formula & space group & system & theory & remark & result \\
\hline
Li4TcH6 & C2/c & - & r²SCAN & - & saturation magnetisation μ_0M_s 0.12 T \\
Fr2 S4 U1 & I4/mmm & - & r²SCAN+rVV10 & - & distance to the convex hull 0.0 meV/atom; mass density 5.68 g/cm3; E$_{form}$ (SOC) -1.507 eV atom⁻¹ \\
2H-WSe2 & P63/mmc & - & HSE06 + spin-orbit coupling & - & relaxation-time-normalized electrical conductivity of the undoped crystal at 900 K 0.0023 ×10¹⁸ per Ω m s \\
Ga1 P3 Pt7 Sr2 & I$\bar{4}$m2 & - & r²SCAN & - & density of states at the Fermi level with spin-orbit coupling 0.31 per eV per atom \\
RuPdPt6 & P4/mmm & - & r²SCAN & - & ħω_p 4.62 eV; root mean square (RMS) electron velocity on the Fermi surface 2.95 ×10⁵ m/s; interconnect figure of merit ρλ 7.55 ×10⁻¹⁶ Ω m²; minimum plasma frequency 4.45 eV; highest plasma frequency ω$_p$ in any direction 4.71 eV; resistivity–mean free path product along the best axis 7.28 ×10⁻¹⁶ Ω m² \\
Cu1 Ni2 Rh9 & P4/mmm & - & r²SCAN & - & bulk resistivity times mean free path along the axis where the product is largest 8.35 ×10⁻¹⁶ Ω m²; transport spin polarization P$_t$ 20 % \\
cupric selenate & Pnma & - & r²SCAN & - & mean vibrational wavenumber of the Cu sublattice 190 cm^-1; mean vibrational wavenumber of the Se sublattice 333 cm^-1; mean vibrational wavenumber of the O sublattice 449 cm^-1 \\
niobium monotelluride & P6$_3$/mmc & - & r²SCAN & - & single-crystal elastic constant C13 104.5 GPa; single-crystal elastic constant C33 241.5 GPa; single-crystal elastic constant C44 125.8 GPa; ν (Hill average) 0.259; longitudinal wave velocity of the polycrystalline aggregate 5.064 km s⁻¹; transverse wave speed c$_T$ in a polycrystalline solid 2.890 km s⁻¹ \\
Ti2Te & P63/mmc & on the lattice of Pt2Te & SOGGA & - & N(E) within ~0.2 eV of E$_F$ 1.266 states/eV per atom; spin polarization around the Fermi energy 3.03 %; highest spin moment of any atom 0.532 μB \\
Rb3 S6 Th1 Y2 & C2/m & - & r²SCAN+rVV10 & - & formation energy per atom -2.09 eV atom⁻¹ \\
Co2 Ga8 Mn1 & Cmmm & - & r²SCAN & - & E(lowest collinear) − E(spin spiral) 0.0 meV per magnetic atom; canting angle from collinear alignment of the spin spiral's closest spins that rotate relative to each other 0.00 °; spin-spiral rotation angle per unit length 0 ° per nm \\
ZrSi2 & Cmcm & - & r²SCAN & - & bulk resistivity times mean free path along the axis where the product is largest 39.7 ×10⁻¹⁶ Ω m² \\
CsEu2I5 & P21/c & - & r²SCAN+rVV10 & - & distance to the convex hull 0.0 meV/atom; cohesion energy 3.47 eV atom⁻¹; mass density 5.50 g/cm3; E$_{form}$ (SOC) -1.847 eV atom⁻¹ \\
Al1 Au2 Sn1 & R$\bar{3}$m & - & r²SCAN & - & absorptive part ε$_2$ of the interband dielectric function averaged from 800 to 2500 nm 47 \\
tetraphosphorus triselenide & R$\bar{3}$m & - & rVV10 & - & wavenumber of the lowest-lying optical phonon at the Brillouin zone centre (negative if imaginary) -31.10 cm^-1 \\
Pd6 Pt5 Sn1 & Cmmm & - & r²SCAN & - & colour parameter L* 86; a* (CIELAB colour) 1; b* 4; C* 4 \\
Ce2 Ni2 Sn1 & Immm & - & r²SCAN & - & Ce 5d electron count per atom (filled states) 2.4; centroid of the occupied Ce 5d PDOS (E$_F$ = 0) -2.20 eV; Ce 4f electron count per atom (filled states) 1.2; centroid of the occupied Ce 4f PDOS (E$_F$ = 0) -0.40 eV; Ni 3d electron count per atom (filled states) 8.9; centroid of the occupied Ni 3d PDOS (E$_F$ = 0) -1.84 eV \\
Fe1 Sb2 Y6 & P$\bar{6}$2m & (0001) facet, terminated by Y$_3$Sb$_2$ over Y$_3$Fe & r²SCAN+rVV10 & - & work function 3.25 eV \\
B1 Ba1 Ir2 P1 & I4mm & - & HSE06 & - & calculated energy gap including spin-orbit interaction 0.00 eV \\
Fe4 Sn2 Ta1 Ti1 & P4/mmm & - & r²SCAN & - & modulus of rigidity (G) 88 GPa; tensile modulus 220 GPa \\
Cd1 La1 Y1 Zn1 & P4mm & - & N12 & - & wavenumber of the lowest-lying optical phonon at the Brillouin zone centre (negative if imaginary) 90.85 cm^-1 \\
Y2AuO2 & I4/mmm & - & LDA & - & atomic volume 16.8 Å^3/atom \\
Al3 Cu1 O6 & Ia$\bar{3}$ & - & r²SCAN & - & atomic volume 9.0 Å^3/atom \\
Ca1 O6 Ru1 Sr1 Y1 & Pc & - & r²SCAN & - & magnitude of C$_Q$(Ru) 9.10 MHz; highest NQR transition frequency for Ru 2.43 MHz \\
Al2 Ca3 Mg7 & R$\bar{3}$m & - & r²SCAN & - & ε″ (interband, 3 eV) 5.9; ε″ (interband, 5 eV) 2.6 \\
Fr1 Rb1 Te5 & Cm & - & r²SCAN+rVV10 & - & conduction-band effective mass at 22° from [101] 0.093 m_e; conduction-band effective mass at 20° from [10$\bar{1}$] 3.0 m_e; effective electron mass in the b direction 3.7 m_e \\
HfTaNb4N6 & P-6m2 & - & LDA & - & formation energy per atom -1.57 eV atom⁻¹ \\
calcium pentahydridoaluminate & P2$_1$/c & - & r²SCAN & - & 11 component of the elastic stiffness tensor in Voigt notation 99.6 GPa; 12 component of the elastic stiffness tensor in Voigt notation 20.9 GPa; 13 component of the elastic stiffness tensor in Voigt notation 35.2 GPa; 22 component of the elastic stiffness tensor in Voigt notation 86.5 GPa; 23 component of the elastic stiffness tensor in Voigt notation 15.5 GPa; 33 component of the elastic stiffness tensor in Voigt notation 105 GPa \\
CdSe0.977O0.023 & P63mc & random alloy & r²SCAN+rVV10 & - & average nearest-neighbor distance d(Cd–Se) 2.64 Å; average nearest-neighbor distance d(Cd–O) 2.24 Å \\
Br4 I1 In1 Sn1 & C2/m & - & r²SCAN+rVV10 & - & atomic volume 40.0 Å^3/atom \\
Sr3Ga3NbSi2O14 & P321 & - & r²SCAN & signs depend on the cell's orientation & electrooptic constant r$_{11}$ 0.32 pm/V; electrooptic constant r$_{41}$ 0.17 pm/V \\
Be5 Pd1 & F$\bar{4}$3m & - & r²SCAN & - & atomic volume 8.9 Å^3/atom \\